Simulation summary

Crystal	Symmetry	Method	Result
ordered Sn0.5Ge0.5S2	#121	r2SCAN+rVV10	unit cell volume (12 atoms) 292.8 Å³
CaPt2ZnGa	#129	HSE06	unit cell volume (10 atoms) 186.0 Å³
LiRuS3	#148	r²SCAN	unit cell volume (hexagonal axes, Z = 6) 518.5 Å³
κ-Co3AlC	#221	SevenNet-l3i5 (machine-learned potential)	unit cell volume (Z = 1) 51.63 Å³; volume per atom 10.33 Å³
WNbMoAl	#99	HSE06	unit cell volume 64.15 Å³; number of atoms in the cell 4; volume per atom 16.04 Å³
Mg3ZnSe4	#215	r²SCAN	unit cell volume 203.1 Å³; number of formula units Z 1; volume per atom 25.39 Å³
AgZnPS4	#82	PBEsol	unit cell volume (14 atoms) 299.1 Å³
Ga7N2As3Sb2	#160	PBEsol	unit cell volume (hexagonal axes) 875.0 Å³; number of atoms in the cell 42; volume per atom 20.83 Å³
MgTi2Au	#139	r²SCAN	unit cell volume (16 atoms) 277.8 Å³; volume per atom 17.36 Å³
BaPbZr2O6	#25	r²SCAN	unit cell volume 148.0 Å³; number of atoms in the cell 10; volume per atom 14.80 Å³
NiCdZnO3	#44	PBEsol	unit cell volume 153.7 Å³; number of atoms in the cell 12
Ca2TiVO6	#123	r²SCAN	unit cell volume (Z = 1) 111.7 Å³; volume per atom 11.17 Å³
lithium chromium oxide	#62	r2SCAN+rVV10	unit cell volume 133.8 Å³; number of atoms in the cell 16
LuMoO3	#62	r²SCAN	unit cell volume 237.0 Å³; number of formula units Z 4
Na10In2Se7S	#6	MACE-MPA-0 (machine-learned potential)	unit cell volume (20 atoms) 535.7 Å³
Sn2MoS2	#187	r2SCAN+rVV10	unit cell volume 325.8 Å³; number of formula units Z 3; volume per atom 21.72 Å³
Cs4ReO5	#79	r2SCAN+rVV10	unit cell volume (20 atoms) 452.8 Å³; volume per atom 22.64 Å³
ordered In0.5Ga0.5N	#115	GFN1-xTB (tight binding)	unit cell volume 59.32 Å³; number of atoms in the cell 4
Ra2PdWO6	#225	r²SCAN	unit cell volume 586.0 Å³; number of formula units Z 4
fcc aluminum	-	PBE	unit cell volume (4 atoms) 65.15 Å³
hollandite KRu4O8	-	PBE	unit cell volume (Z = 2) 312.7 Å³; volume per atom 12.03 Å³
WVC	#164	HSE06	unit cell volume 68.78 Å³; number of formula units Z 2; volume per atom 11.46 Å³
NaLi2LaP2	#164	PBEsol	unit cell volume (Z = 1) 111.9 Å³
HgSi8S	R3m	r2SCAN+rVV10	unit cell volume (hexagonal axes, 30 atoms) 627.3 Å³